First-principles data

Crystal	Space group	Method	Result
Cs2CuBr7	I4/mmm, no. 139	r2SCAN+rVV10	elastic constant (C11) 28.6 GPa; elastic constant (C12) 22.0 GPa; elastic constant (C13) 3.1 GPa; elastic constant (C33) 38.0 GPa; elastic constant (C44) 5.0 GPa; elastic constant (C66) 15.7 GPa
MgRu3B4	Cmcm, no. 63	r²SCAN	elastic constant (C11) 482 GPa; elastic constant (C12) 154 GPa; elastic constant (C13) 116 GPa; elastic constant (C22) 449 GPa; elastic constant (C23) 173 GPa; elastic constant (C33) 479 GPa
zero-dimensional perovskite Cs4SnBr6	-	r2SCAN+rVV10	elastic constant (C11) 22.5 GPa; elastic constant (C12) 9.5 GPa; elastic constant (C13) 9.8 GPa; elastic constant (C33) 28.5 GPa; elastic constant (C44) 9.8 GPa; elastic constant (C14) -0.4 GPa
C13H18BrNO2	P-1	r2SCAN+rVV10	elastic constant (C11) 21.8 GPa; elastic constant (C12) 8.2 GPa; elastic constant (C13) 11.1 GPa; elastic constant (C22) 17.9 GPa; elastic constant (C23) 5.8 GPa; elastic constant (C33) 35.9 GPa
C4H10O6Zn (zinc diacetate dihydrate)	C2/c, no. 15	r2SCAN+rVV10	elastic constant (C46) -4.2 GPa
C18H28Cl4N4O10S2Zn	P-1, no. 2	r2SCAN+rVV10	elastic constant (C44) 8.9 GPa; elastic constant (C55) 7.4 GPa; elastic constant (C66) 4.8 GPa; elastic constant (C14) -3.1 GPa; elastic constant (C15) -7.1 GPa; elastic constant (C16) 0.4 GPa
C14H8Mn2N2O10	P2_1/c, no. 14	r2SCAN+rVV10	elastic constant (C46) -6.4 GPa
CaH4P2O8 (monobasic calcium phosphate)	P-1, no. 2	r²SCAN	elastic constant (C44) 36.3 GPa; elastic constant (C55) 39.8 GPa; elastic constant (C66) 31.0 GPa; elastic constant (C14) 1.4 GPa; elastic constant (C15) -2.7 GPa; elastic constant (C16) 3.8 GPa
filled skutterudite YbFe4P12	-	r²SCAN	elastic constant (C11) 338 GPa; elastic constant (C12) 69.1 GPa; elastic constant (C44) 122 GPa
Nb3ZnN	Cmcm, no. 63	r²SCAN	elastic constant (C44) 93.4 GPa; elastic constant (C55) 112 GPa; elastic constant (C66) 157 GPa
M'-type terbium orthotantalate	-	r²SCAN	elastic constant (C46) -5.5 GPa
GaAl2CrS6	C2/c, no. 15	r²SCAN	elastic constant (C44) 56.8 GPa; elastic constant (C55) 46.0 GPa; elastic constant (C66) 34.4 GPa; elastic constant (C15) 4.6 GPa; elastic constant (C25) 13.4 GPa; elastic constant (C35) -14.4 GPa
AgBiGe2S6	C2/c, no. 15	r²SCAN	elastic constant (C46) -2.1 GPa
La2GaSb4	P-4m2, no. 115	r2SCAN+rVV10	elastic constant (C11) 99.9 GPa; elastic constant (C12) 54.1 GPa; elastic constant (C13) 44.1 GPa; elastic constant (C33) 65.3 GPa; elastic constant (C44) 38.9 GPa; elastic constant (C66) 47.8 GPa
Ta2WS6	C2/m, no. 12	r2SCAN+rVV10	elastic constant (C44) 33.7 GPa; elastic constant (C55) 47.8 GPa; elastic constant (C66) 19.6 GPa; elastic constant (C15) 23.6 GPa; elastic constant (C25) 5.4 GPa; elastic constant (C35) 41.0 GPa
HfRuSb	F-43m	r²SCAN	elastic constant (C11) 238 GPa; elastic constant (C12) 112 GPa; elastic constant (C44) 44.8 GPa
AgCo2F6	P-1, no. 2	r2SCAN+U	elastic constant (C45) -4.7 GPa; elastic constant (C46) 2.5 GPa; elastic constant (C56) 0.3 GPa
Ni8GeSi7	P-1, no. 2	r²SCAN	elastic constant (C11) 321 GPa; elastic constant (C12) 44.1 GPa; elastic constant (C13) 157 GPa; elastic constant (C22) 325 GPa; elastic constant (C23) 161 GPa; elastic constant (C33) 229 GPa
Ti2Ni2InSb	I-42d, no. 122	r²SCAN	elastic constant (C11) 241 GPa; elastic constant (C12) 81.1 GPa; elastic constant (C13) 82.2 GPa; elastic constant (C33) 237 GPa; elastic constant (C44) 69.1 GPa; elastic constant (C66) 69.8 GPa
K6Pb2O5	P-1, no. 2	r²SCAN	elastic constant (C44) 17.6 GPa; elastic constant (C55) 15.4 GPa; elastic constant (C66) 14.3 GPa; elastic constant (C14) 2.0 GPa; elastic constant (C15) 2.4 GPa; elastic constant (C16) -1.3 GPa
SrNi2F8	C2, no. 5	r2SCAN+U	elastic constant (C46) -7.6 GPa
BaAg2Nb2O7	Imm2, no. 44	r²SCAN	elastic constant (C11) 308 GPa; elastic constant (C12) 111 GPa; elastic constant (C13) 86.5 GPa; elastic constant (C22) 197 GPa; elastic constant (C23) 82.6 GPa; elastic constant (C33) 131 GPa
C7H13Cl3HgN2	Cc, no. 9	r2SCAN+rVV10	elastic constant (C44) 4.5 GPa; elastic constant (C55) 4.8 GPa; elastic constant (C66) 3.5 GPa; elastic constant (C15) -2.5 GPa; elastic constant (C25) -0.5 GPa; elastic constant (C35) 0.3 GPa
Ti5MnIr6	P2/m, no. 10	r²SCAN	elastic constant (C11) 388 GPa; elastic constant (C12) 154 GPa; elastic constant (C13) 182 GPa; elastic constant (C22) 409 GPa; elastic constant (C23) 140 GPa; elastic constant (C33) 368 GPa